Simulation summary

r2SCAN run on Mo3P2 in Pnma, no. 62 finished: lightness (L*) = 77, a* value = 1, CIELAB b* = -2, CIELAB chroma C* = 2
r2SCAN+U shifted to the HSE06 gap run on V2O3F3 in P1, no. 1 finished: RI at 589 nm (vibration direction 46° from b) = 1.96, index of refraction at 589 nm along a principal axis tilted 28° from a = 2.25, index of refraction at 589 nm for light polarized 44° from the c-axis = 2.48
r2SCAN+rVV10 run on Na(H3PO4)(HSO4) in P21 finished: in-plane electron effective mass = 0.52 m_e, m*_DOS (electrons) = 0.53 m_e, NC (300 K) = 9.6e+18 cm⁻³, energy offset of the second conduction band from the first = 1.83 eV, hole effective mass mp* = 19 m_e, in-plane hole effective mass = 13 m_e
r2SCAN+U and HSE06 run on Ba3Fe2TiO9 in P63mc finished: ωLO,max = 775 cm^-1
r2SCAN run on (130)-oriented GdMg2Rh surface in Cmcm, no. 63 finished: specific surface energy = 0.99 J/m²
r2SCAN run on Mn3BN in Cmcm, no. 63 finished: largest local moment = 2.83 Bohr magnetons, Js = 0.00 T, magnitude of the spin polarization at the Fermi level = 0.00 %, energy advantage of parallel spin alignment over the best alternative arrangement = -21 meV per magnetic atom
HSE06 run on AgInI4 in I-4, no. 82, at a pressure of 3 GPa finished: frequency of the lowest Γ-point optical mode (negative values denote imaginary frequencies) = 36.93 cm^-1
r2SCAN run on CrRh2 in I4/mmm, no. 139 finished: cell volume per atom = 13.5 Å³ per atom
r2SCAN with HSE06 band edges run on BaGa4O7 in Pmn21, N on O's site, site 4b at 0.23 0.85 0.36 finished: no. of unpaired e⁻ (charge +1) = 0.00, no. of unpaired e⁻ (charge 0) = 1, no. of unpaired e⁻ (charge -1) = 0.00
r2SCAN run on Ba3SrAu in Cm, no. 8 finished: Js = 0.012 T, Fermi-level spin polarization = 10 %
r2SCAN run on ZrNi2Si2 on Ge(001) finished: interfacial energy = 1.29 J/m²
r2SCAN run on Mg3Rh2Pt in P-3m1, no. 164 finished: ε″ (interband, 3 eV) = 8.3, ε″ (interband, 5 eV) = 5.5
r2SCAN run on Mo6OsGe in Pm-3 finished: formation enthalpy = -0.05 eV atom⁻¹
r2SCAN run on Ta2Ni3Zn in P6_3/mmc, no. 194 finished: ħω_p = 2.94 eV, root-mean-square Fermi velocity = 2.40 ×10⁵ m/s, λ × ρ0 = 15.5 ×10⁻¹⁶ Ω m², smallest principal plasma frequency = 2.91 eV, maximum plasma frequency = 2.99 eV, ρ0λ along the best axis = 13.5 ×10⁻¹⁶ Ω m²
PBEsol run on LiCaIrH6 in F-43m, no. 216 finished: polycrystalline shear modulus in the Voigt-Reuss-Hill approximation = 29.78 GPa, E_VRH = 74.52 GPa, elastic stiffness c11 = 93.32 GPa, elastic stiffness c12 = 28.15 GPa, elastic stiffness c44 = 28.05 GPa
r2SCAN run on Na9LuSi4S12 in C2, no. 5 finished: average electron effective mass = 2.50 m_e